Calculated properties

- wurtzite MgTe, mobile electrons: PBEsol on HSE06 bands with spin–orbit coupling carrier drift mobility in the a direction at 300 K 400 cm2/V·s, carrier drift mobility in the c direction at 300 K 420 cm2/V·s